{"compound": "fresnoite-type K₂V₃O₈", "method": "PBE+U", "volume of the conventional unit cell (26 atoms) [Å³]": 448.0}
{"compound": "Pd₃Cu₃Ga₂", "space_group": "P-4m2, no. 115", "method": "r²SCAN", "volume of the conventional unit cell (Z = 1) [Å³]": 107.0, "volume per atom [Å³]": 13.38}
{"compound": "ordered MgSn₀.₅Ge₀.₅P₂", "space_group": "I-4, no. 82", "method": "HSE", "volume of the conventional unit cell (16 atoms) [Å³]": 375.4}
{"compound": "Ta₂Al", "space_group": "I4/mmm, no. 139", "method": "HSE", "volume of the conventional unit cell [Å³]": 104.2, "number of formula units Z": 2}
{"compound": "Al₄SnO₈", "space_group": "C2/m, no. 12", "method": "PBEsol+D3", "volume of the conventional unit cell (Z = 2) [Å³]": 274.9, "volume per atom [Å³]": 10.57}
{"compound": "TaAg₂Al₅", "space_group": "I4/mmm, no. 139", "method": "MS-PBEl", "volume of the conventional unit cell (Z = 2) [Å³]": 260.5, "volume per atom [Å³]": 16.28}
{"compound": "B₁₀O₉N₄", "space_group": "Amm2, no. 38", "method": "r²SCAN", "volume of the conventional unit cell (138 atoms) [Å³]": 1638}
{"compound": "Al", "space_group": "Fm-3m", "method": "EAM (force field)", "volume of the conventional unit cell (4 atoms) [Å³]": 66.44}
{"compound": "Cu₂NiGeO₅", "space_group": "C2/m, no. 12", "method": "GGA-PBEsol", "remark": "doubtful", "volume of the conventional unit cell (Z = 4) [Å³]": 416.6}
{"compound": "RbAgTiF₆", "space_group": "P312, no. 149", "method": "GGA-PBEsol", "volume of the conventional unit cell [Å³]": 168.9, "number of atoms in the cell": 9}
{"compound": "Ba₃Ge₃H₂", "space_group": "C2/m, no. 12", "method": "r2SCAN+rVV10", "volume of the conventional unit cell (32 atoms) [Å³]": 896.0, "volume per atom [Å³]": 28.00}
{"compound": "Sc₂Ge₂Se₅", "space_group": "P-3m1, no. 164", "method": "PBE+D2", "volume of the conventional unit cell [Å³]": 207.1, "number of atoms in the cell": 9}